Calculated properties

formula; space group; case; method; remark; result
triclinic CoSnCl₅F; P1; pressurized to 2 GPa; HSE; -; lowest optical phonon frequency at Γ (imaginary shown as negative) 87.95 1/cm
an amorphous solid of 10.0% Ga, 30.0% Ge, 60.0% Se by atoms; -; -; r2SCAN+rVV10; a learned potential made the glass; "high-frequency dielectric constant ε∞ 7.74; relative permittivity εr (static) 13.2"